DFT results

Calculations on Co1 Rh1 Zr2 in Pmn21 with DFT (r2SCAN) yield a plasma frequency of 2.62 eV, a root-mean-square Fermi velocity of 3.16 ×10⁵ m/s, an electrical resistivity times electron MFP of 24.1 ×10⁻¹⁶ Ω m², a minimum plasma frequency of 2.32 eV, a largest principal plasma frequency of 2.82 eV and a ρ_0λ along the best axis of 20.8 ×10⁻¹⁶ Ω m².
Calculations on Fe8 Ga1 Ta3 in P3m1 with DFT (r2SCAN) yield a plasma frequency of 2.29 eV, a root-mean-square Fermi velocity of 2.20 ×10⁵ m/s, an electrical resistivity times electron MFP of 22.1 ×10⁻¹⁶ Ω m², a minimum plasma frequency of 2.06 eV, a largest principal plasma frequency of 2.40 eV and a ρ_0λ along the best axis of 20.4 ×10⁻¹⁶ Ω m².
With DFT (r2SCAN), we obtain for B1 Ge1 Ni5 in P4/mmm a plasma frequency of 3.68 eV, a root-mean-square Fermi velocity of 2.71 ×10⁵ m/s, an electrical resistivity times electron MFP of 11.2 ×10⁻¹⁶ Ω m², a minimum plasma frequency of 3.53 eV, a largest principal plasma frequency of 3.96 eV and a ρ_0λ along the best axis of 10.0 ×10⁻¹⁶ Ω m².
Calculations on B1 C1 Fe1 Zr1 in P4/nmm with DFT (r2SCAN) yield a plasma frequency of 2.71 eV, a root-mean-square Fermi velocity of 3.74 ×10⁵ m/s, an electrical resistivity times electron MFP of 27.1 ×10⁻¹⁶ Ω m², a minimum plasma frequency of 2.06 eV, a largest principal plasma frequency of 2.99 eV and a ρ_0λ along the best axis of 22.6 ×10⁻¹⁶ Ω m².
With r²SCAN+U, we obtain for Bi1 Fe2 O8 Pa1 in I-4m2 a plasma frequency of 0.90 eV, a root-mean-square Fermi velocity of 2.43 ×10⁵ m/s, an electrical resistivity times electron MFP of 167 ×10⁻¹⁶ Ω m², a minimum plasma frequency of 0.53 eV, a largest principal plasma frequency of 1.03 eV and a ρ_0λ along the best axis of 133 ×10⁻¹⁶ Ω m².
With r²SCAN+rVV10, we obtain for La6 P5 Se1 in C2/m a plasma frequency of 2.90 eV, a root-mean-square Fermi velocity of 6.64 ×10⁵ m/s, an electrical resistivity times electron MFP of 39.2 ×10⁻¹⁶ Ω m², a minimum plasma frequency of 2.79 eV, a largest principal plasma frequency of 2.99 eV and a ρ_0λ along the best axis of 36.3 ×10⁻¹⁶ Ω m².
With DFT (r2SCAN), we obtain for Cu1 Mg14 Zr1 in P-6m2 a plasma frequency of 4.01 eV, a root-mean-square Fermi velocity of 5.92 ×10⁵ m/s, an electrical resistivity times electron MFP of 19.7 ×10⁻¹⁶ Ω m², a minimum plasma frequency of 2.99 eV, a largest principal plasma frequency of 4.43 eV and a ρ_0λ along the best axis of 16.9 ×10⁻¹⁶ Ω m².
Calculations on Ca1 Mn4 Se8 in R-3m with DFT (r2SCAN) yield a plasma frequency of 1.58 eV, a root-mean-square Fermi velocity of 2.08 ×10⁵ m/s, an electrical resistivity times electron MFP of 46.5 ×10⁻¹⁶ Ω m², a minimum plasma frequency of 1.18 eV, a largest principal plasma frequency of 1.75 eV and a ρ_0λ along the best axis of 40.0 ×10⁻¹⁶ Ω m².
With DFT (r2SCAN), we obtain for Au3 Ba1 Sn4 in P4/mmm a plasma frequency of 4.82 eV, a root-mean-square Fermi velocity of 8.20 ×10⁵ m/s, an electrical resistivity times electron MFP of 19.2 ×10⁻¹⁶ Ω m², a minimum plasma frequency of 2.45 eV, a largest principal plasma frequency of 5.65 eV and a ρ_0λ along the best axis of 14.4 ×10⁻¹⁶ Ω m².
Calculations on Cu1 Ni1 Sc1 Y1 in Amm2 with DFT (r2SCAN) yield a plasma frequency of 3.92 eV, a root-mean-square Fermi velocity of 4.19 ×10⁵ m/s, an electrical resistivity times electron MFP of 14.4 ×10⁻¹⁶ Ω m², a minimum plasma frequency of 2.97 eV, a largest principal plasma frequency of 4.40 eV and a ρ_0λ along the best axis of 11.7 ×10⁻¹⁶ Ω m².
With DFT (r2SCAN), we obtain for Al2 Ga5 Mg5 in C2/m a plasma frequency of 6.32 eV, a root-mean-square Fermi velocity of 9.19 ×10⁵ m/s, an electrical resistivity times electron MFP of 12.0 ×10⁻¹⁶ Ω m², a minimum plasma frequency of 6.04 eV, a largest principal plasma frequency of 6.53 eV and a ρ_0λ along the best axis of 11.3 ×10⁻¹⁶ Ω m².
With DFT (r2SCAN), we obtain for Ir1 Ni1 Ta2 in P4/mmm a plasma frequency of 6.27 eV, a root-mean-square Fermi velocity of 5.57 ×10⁵ m/s, an electrical resistivity times electron MFP of 7.67 ×10⁻¹⁶ Ω m², a minimum plasma frequency of 6.18 eV, a largest principal plasma frequency of 6.45 eV and a ρ_0λ along the best axis of 7.57 ×10⁻¹⁶ Ω m².
Calculations on Ca3 Mo1 N3 in P63/m with DFT (r2SCAN) yield a plasma frequency of 1.14 eV, a root-mean-square Fermi velocity of 1.74 ×10⁵ m/s, an electrical resistivity times electron MFP of 72.7 ×10⁻¹⁶ Ω m², a minimum plasma frequency of 0.98 eV, a largest principal plasma frequency of 1.39 eV and a ρ_0λ along the best axis of 55.8 ×10⁻¹⁶ Ω m².
With DFT (r2SCAN), we obtain for Ag3 Sr2 Zn5 in Ibam a plasma frequency of 4.35 eV, a root-mean-square Fermi velocity of 6.09 ×10⁵ m/s, an electrical resistivity times electron MFP of 17.2 ×10⁻¹⁶ Ω m², a minimum plasma frequency of 3.93 eV, a largest principal plasma frequency of 4.92 eV and a ρ_0λ along the best axis of 13.8 ×10⁻¹⁶ Ω m².
With DFT (r2SCAN), we obtain for As1 Ca1 O3 in Cmcm a plasma frequency of 3.93 eV, a root-mean-square Fermi velocity of 11.3 ×10⁵ m/s, an electrical resistivity times electron MFP of 35.8 ×10⁻¹⁶ Ω m², a minimum plasma frequency of 0.19 eV, a largest principal plasma frequency of 6.78 eV and a ρ_0λ along the best axis of 12.0 ×10⁻¹⁶ Ω m².
With DFT (r2SCAN), we obtain for Sc2MnZnC in P4/mmm a plasma frequency of 3.45 eV, a root-mean-square Fermi velocity of 3.74 ×10⁵ m/s, an electrical resistivity times electron MFP of 17.3 ×10⁻¹⁶ Ω m², a minimum plasma frequency of 3.33 eV, a largest principal plasma frequency of 3.69 eV and a ρ_0λ along the best axis of 13.9 ×10⁻¹⁶ Ω m².
Calculations on C1 Co1 Gd1 in P42/mmc with DFT (r2SCAN) yield a plasma frequency of 1.87 eV, a root-mean-square Fermi velocity of 1.99 ×10⁵ m/s, an electrical resistivity times electron MFP of 32.1 ×10⁻¹⁶ Ω m², a minimum plasma frequency of 1.80 eV, a largest principal plasma frequency of 2.01 eV and a ρ_0λ along the best axis of 23.6 ×10⁻¹⁶ Ω m².
Calculations on O15 Sr4 Ti5 Y1 in C2/m with r²SCAN+U yield a plasma frequency of 2.02 eV, a root-mean-square Fermi velocity of 3.44 ×10⁵ m/s, an electrical resistivity times electron MFP of 43.8 ×10⁻¹⁶ Ω m², a minimum plasma frequency of 1.89 eV, a largest principal plasma frequency of 2.10 eV and a ρ_0λ along the best axis of 40.6 ×10⁻¹⁶ Ω m².
Calculations on Ag2 Ge2 Sc1 Y1 in P3m1 with DFT (r2SCAN) yield a plasma frequency of 1.45 eV, a root-mean-square Fermi velocity of 3.62 ×10⁵ m/s, an electrical resistivity times electron MFP of 98.5 ×10⁻¹⁶ Ω m², a minimum plasma frequency of 1.02 eV, a largest principal plasma frequency of 1.62 eV and a ρ_0λ along the best axis of 82.1 ×10⁻¹⁶ Ω m².
Calculations on Mg5 Pt10 Si16 in F-43m with DFT (r2SCAN) yield a plasma frequency of 1.63 eV, a root-mean-square Fermi velocity of 2.90 ×10⁵ m/s and an electrical resistivity times electron MFP of 60.1 ×10⁻¹⁶ Ω m².
With DFT (r2SCAN), we obtain for Co8 W1 in I4/mmm a plasma frequency of 4.14 eV, a root-mean-square Fermi velocity of 2.74 ×10⁵ m/s, an electrical resistivity times electron MFP of 8.77 ×10⁻¹⁶ Ω m², a minimum plasma frequency of 3.59 eV, a largest principal plasma frequency of 5.05 eV and a ρ_0λ along the best axis of 6.02 ×10⁻¹⁶ Ω m².
With DFT (r2SCAN), we obtain for Cu1 Ir2 Sn1 in Fm-3m a plasma frequency of 5.76 eV, a root-mean-square Fermi velocity of 7.83 ×10⁵ m/s and an electrical resistivity times electron MFP of 12.1 ×10⁻¹⁶ Ω m².
With DFT (r2SCAN), we obtain for Zr2Pt4Al3 in Cmce a plasma frequency of 2.51 eV, a root-mean-square Fermi velocity of 2.85 ×10⁵ m/s, an electrical resistivity times electron MFP of 23.9 ×10⁻¹⁶ Ω m², a minimum plasma frequency of 2.46 eV, a largest principal plasma frequency of 2.62 eV and a ρ_0λ along the best axis of 20.8 ×10⁻¹⁶ Ω m².
With DFT (r2SCAN), we obtain for Mo3 V2 W2 in C2/m a plasma frequency of 6.55 eV, a root-mean-square Fermi velocity of 7.14 ×10⁵ m/s, an electrical resistivity times electron MFP of 8.80 ×10⁻¹⁶ Ω m², a minimum plasma frequency of 6.20 eV, a largest principal plasma frequency of 6.97 eV and a ρ_0λ along the best axis of 7.99 ×10⁻¹⁶ Ω m².
With DFT (r2SCAN), we obtain for LaFeNi2 in P63/mmc a plasma frequency of 2.48 eV, a root-mean-square Fermi velocity of 2.39 ×10⁵ m/s, an electrical resistivity times electron MFP of 21.1 ×10⁻¹⁶ Ω m², a minimum plasma frequency of 1.22 eV, a largest principal plasma frequency of 2.91 eV and a ρ_0λ along the best axis of 15.7 ×10⁻¹⁶ Ω m².
With DFT (r2SCAN), we obtain for Sr5ZnGa4 in P4/mmm a plasma frequency of 4.76 eV, a root-mean-square Fermi velocity of 6.79 ×10⁵ m/s, an electrical resistivity times electron MFP of 15.4 ×10⁻¹⁶ Ω m², a minimum plasma frequency of 3.87 eV, a largest principal plasma frequency of 5.15 eV and a ρ_0λ along the best axis of 13.3 ×10⁻¹⁶ Ω m².
Calculations on MgPd5Al in P4/mmm with DFT (r2SCAN) yield a plasma frequency of 5.23 eV, a root-mean-square Fermi velocity of 6.36 ×10⁵ m/s, an electrical resistivity times electron MFP of 12.8 ×10⁻¹⁶ Ω m², a minimum plasma frequency of 5.17 eV, a largest principal plasma frequency of 5.25 eV and a ρ_0λ along the best axis of 12.7 ×10⁻¹⁶ Ω m².
Calculations on Cu2AuZn3 in Cmmm with DFT (r2SCAN) yield a plasma frequency of 8.61 eV, a root-mean-square Fermi velocity of 12.5 ×10⁵ m/s, an electrical resistivity times electron MFP of 8.55 ×10⁻¹⁶ Ω m², a minimum plasma frequency of 8.46 eV, a largest principal plasma frequency of 8.79 eV and a ρ_0λ along the best axis of 8.25 ×10⁻¹⁶ Ω m².
Calculations on La2 O1 Y1 Zn1 in P4/mmm with DFT (r2SCAN) yield a plasma frequency of 4.09 eV, a root-mean-square Fermi velocity of 4.69 ×10⁵ m/s, an electrical resistivity times electron MFP of 14.3 ×10⁻¹⁶ Ω m², a minimum plasma frequency of 4.03 eV, a largest principal plasma frequency of 4.12 eV and a ρ_0λ along the best axis of 14.1 ×10⁻¹⁶ Ω m².
Calculations on As2 Co1 Zr6 in P-62m with DFT (r2SCAN) yield a plasma frequency of 3.24 eV, a root-mean-square Fermi velocity of 3.23 ×10⁵ m/s, an electrical resistivity times electron MFP of 15.7 ×10⁻¹⁶ Ω m², a minimum plasma frequency of 2.09 eV, a largest principal plasma frequency of 4.77 eV and a ρ_0λ along the best axis of 7.55 ×10⁻¹⁶ Ω m².
Calculations on Sr3Mg9Ag2 in Immm with DFT (r2SCAN) yield a plasma frequency of 4.28 eV, a root-mean-square Fermi velocity of 5.57 ×10⁵ m/s, an electrical resistivity times electron MFP of 16.5 ×10⁻¹⁶ Ω m², a minimum plasma frequency of 3.60 eV, a largest principal plasma frequency of 4.65 eV and a ρ_0λ along the best axis of 14.5 ×10⁻¹⁶ Ω m².
With DFT (r2SCAN), we obtain for Cu1 Si4 Ti2 in Cmcm a plasma frequency of 2.83 eV, a root-mean-square Fermi velocity of 3.75 ×10⁵ m/s, an electrical resistivity times electron MFP of 24.9 ×10⁻¹⁶ Ω m², a minimum plasma frequency of 1.70 eV, a largest principal plasma frequency of 3.38 eV and a ρ_0λ along the best axis of 17.7 ×10⁻¹⁶ Ω m².